Calculated properties

* triclinic ZrRb4O4 (P-1): r2SCAN meta-GGA mean Rb Bader volume 27.1 Å3, mean Zr Bader volume 13.4 Å3, mean O Bader volume 20.7 Å3
* monoclinic Co2TaB (P21/c): r2SCAN meta-GGA mean Ta Bader volume 12.2 Å3, mean Co Bader volume 11.0 Å3, mean B Bader volume 8.5 Å3
* YGa6 (P4/nbm): r2SCAN meta-GGA mean Y Bader volume 16.8 Å3, mean Ga Bader volume 19.2 Å3
* tetragonal BiPd2LaSb (P4/nmm): r2SCAN meta-GGA mean La Bader volume 24.2 Å3, mean Pd Bader volume 21.8 Å3, mean Bi Bader volume 27.1 Å3, mean Sb Bader volume 24.7 Å3
* monoclinic GaLiH3 (P21/c): r2SCAN meta-GGA mean Li Bader volume 3.9 Å3, mean Ga Bader volume 18.6 Å3, mean H Bader volume 12.0 Å3
* tetragonal ZnAu2Cu (I4/mmm): r2SCAN meta-GGA mean Cu Bader volume 11.2 Å3, mean Au Bader volume 19.0 Å3, mean Zn Bader volume 10.9 Å3
* monoclinic Zn3RhSc6 (P21/m): r2SCAN meta-GGA mean Sc Bader volume 13.1 Å3, mean Rh Bader volume 31.9 Å3, mean Zn Bader volume 27.3 Å3
* orthorhombic Ni4Mn3Ge4 (Immm): r2SCAN meta-GGA mean Mn Bader volume 12.0 Å3, mean Ni Bader volume 12.4 Å3, mean Ge Bader volume 16.3 Å3
* monoclinic Fe4P3O12 (Cc): r²SCAN+U mean Fe Bader volume 10.3 Å3, mean P Bader volume 2.7 Å3, mean O Bader volume 14.1 Å3
* orthorhombic RuTbGe (Pnma): r2SCAN meta-GGA mean Tb Bader volume 16.7 Å3, mean Ru Bader volume 20.8 Å3, mean Ge Bader volume 18.5 Å3
* rhombohedral ZnY8Ge3Te4 (R-3m): r²SCAN+rVV10 mean Y Bader volume 16.9 Å3, mean Zn Bader volume 33.0 Å3, mean Ge Bader volume 35.8 Å3, mean Te Bader volume 40.4 Å3
* tetragonal In12AgCa3 (P4/mmm): r2SCAN meta-GGA mean Ca Bader volume 14.6 Å3, mean Ag Bader volume 21.9 Å3, mean In Bader volume 28.0 Å3
* tetragonal IrNiSrGe2 (I-4m2): r2SCAN meta-GGA mean Sr Bader volume 17.7 Å3, mean Ni Bader volume 14.2 Å3, mean Ir Bader volume 22.8 Å3, mean Ge Bader volume 19.1 Å3
* triclinic C26H36Br2N4O6 (P-1): r²SCAN+rVV10 mean C Bader volume 8.4 Å3, mean H Bader volume 6.0 Å3, mean O Bader volume 16.8 Å3, mean N Bader volume 13.8 Å3, mean Br Bader volume 36.1 Å3
* triclinic RbNTeO3F4 (P-1): r2SCAN meta-GGA mean Rb Bader volume 25.9 Å3, mean N Bader volume 5.5 Å3, mean Te Bader volume 15.8 Å3, mean O Bader volume 15.3 Å3, mean F Bader volume 15.6 Å3
* cubic Rh2YCa (Fm-3m): r2SCAN meta-GGA mean Ca Bader volume 12.1 Å3, mean Y Bader volume 14.8 Å3, mean Rh Bader volume 25.7 Å3
* Ca2Zn(PO4)2·2H2O (P-1): r2SCAN meta-GGA mean Ca Bader volume 11.8 Å3, mean Zn Bader volume 8.8 Å3, mean H Bader volume 1.2 Å3, mean P Bader volume 2.8 Å3, mean O Bader volume 14.2 Å3
* cubic Fe2ZrSc (Fm-3m): r2SCAN meta-GGA mean Sc Bader volume 10.8 Å3, mean Zr Bader volume 15.6 Å3, mean Fe Bader volume 19.6 Å3
* monoclinic Rb3BO3 (P21/c): r2SCAN meta-GGA mean Rb Bader volume 25.5 Å3, mean B Bader volume 1.8 Å3, mean O Bader volume 18.6 Å3
* Na10EuSn12 (I-43m): r2SCAN meta-GGA mean Na Bader volume 11.8 Å3, mean Eu Bader volume 21.6 Å3, mean Sn Bader volume 47.5 Å3
* CsEu2I5 (P21/c): r²SCAN+rVV10 mean Cs Bader volume 38.1 Å3, mean Eu Bader volume 22.5 Å3, mean I Bader volume 48.0 Å3
* cubic PoO2 (Fm-3m): r2SCAN meta-GGA mean Po Bader volume 15.0 Å3, mean O Bader volume 12.8 Å3
* monoclinic InRhLa4Ge4 (C2/m): r2SCAN meta-GGA mean La Bader volume 23.7 Å3, mean Rh Bader volume 21.7 Å3, mean In Bader volume 30.4 Å3, mean Ge Bader volume 25.4 Å3
* orthorhombic MnBC5O5Cl2 (Fdd2): r²SCAN+U+rVV10 mean Mn Bader volume 8.4 Å3, mean B Bader volume 6.5 Å3, mean C Bader volume 9.9 Å3, mean O Bader volume 19.4 Å3, mean Cl Bader volume 32.6 Å3